- MoMnSi (space group No. 189): DFT-r2SCAN DOS(E_F) 0.33 per eV per atom
- Sr2HfO4 (space group No. 55), ε_biax = +1.5% in the (001) plane: PET-OMat-S (machine-learned potential) lowest zone-centre optic mode frequency (negative when imaginary) 51.99 cm⁻¹
- Ta2FeAl3 (space group No. 194): DFT-r2SCAN plasma frequency ω_p 2.60 eV, rms Fermi velocity ⟨v_F²⟩^(1/2) 3.32 ×10⁵ m/s, ρ_0 × λ 25.7 ×10⁻¹⁶ Ω m², smallest principal plasma frequency 2.57 eV, largest intraband plasma frequency 2.66 eV, electrical resistivity times electron mean free path (ρ·λ) for transport along the best axis 24.8 ×10⁻¹⁶ Ω m²
- amorphous Sc0.6Tm0.4O1.09N0.27 on GaN: r2SCAN with hybrid band edges (remark: a learned potential made the glass; 4f levels left out) valence band offset (barrier for holes) -0.206 eV
- Y3Ni4Si4 (space group No. 71): DFT-r2SCAN worst-axis ρ_0λ 21.8 ×10⁻¹⁶ Ω m²
- YAg2Si2 (space group No. 139), isolated Pd solute atom: DFT-r2SCAN (remark: it replaces Ag; with a chemical potential of -0.08 eV for the replaced atom) ΔH_sol (elemental solute reference) -1.52 eV
- YCu2 (space group No. 191): DFT-r2SCAN worst-axis ρ_0λ 14.8 ×10⁻¹⁶ Ω m²
- Li2CuZnF8 (space group No. 65): DFT-HSE06 theoretical VBM–CBM gap 0.2 eV
- MgZnSn2As4 (space group No. 82), ε_biax = +1% in the (100) plane: DFT-HSE06 theoretical minimum vertical band gap 0.867 eV, energy relative to the unstrained structure 1.289 meV/atom, mean in-plane stress σ_∥ (positive = tensile) 0.796 GPa
- amorphous 56.7HfO2–40.2BaO–3.1La2O3 (mol%): r2SCAN+rVV10 (remark: a learned potential made the glass; this method failed its lab check; its conductivities tend to be low) κ_AF(100 K) 0.338 W/mK, κ_AF(150 K) 0.437 W/mK, κ_AF(200 K) 0.508 W/mK, κ_AF(250 K) 0.557 W/mK, κ_AF(400 K) 0.632 W/mK, κ_AF(500 K) 0.655 W/mK
- Ba3MgTaNbO9 (space group P3m1): DFT-r2SCAN Ba c-axis RMS displacement at 298 K 0.075 angstrom, root-mean-square displacement of barium perpendicular to the c axis at 298 K 0.076 angstrom, Mg c-axis RMS displacement at 298 K 0.072 angstrom, root-mean-square displacement of magnesium perpendicular to the c axis at 298 K 0.071 angstrom, Ta c-axis RMS displacement at 298 K 0.052 angstrom, root-mean-square displacement of tantalum perpendicular to the c axis at 298 K 0.054 angstrom
- FrTlH (space group No. 166): DFT-HSE06 theoretical band gap including spin-orbit coupling 0.76 eV
- Tl2SiSeS2 (space group No. 2): r2SCAN+rVV10 formation enthalpy -0.7 eV per atom
- Cu2AgAu6 (space group No. 12): DFT-r2SCAN C46 0.7 GPa
- TiMo2NbS8 (space group No. 44), point defect O(i)^0, 24-atom supercell, referenced to the pure elements: HSE06+D3(BJ) (remark: doubtful: it includes the strain energy of another functional's geometry) formation energy E_f -0.6 eV
- Sc2Ti2Sn2N (space group No. 139): DFT-r2SCAN average atomic basin volume of scandium from Bader analysis 12.1 Å^3, average atomic basin volume of titanium from Bader analysis 11.3 Å^3, average atomic basin volume of tin from Bader analysis 35.0 Å^3, average atomic basin volume of nitrogen from Bader analysis 12.4 Å^3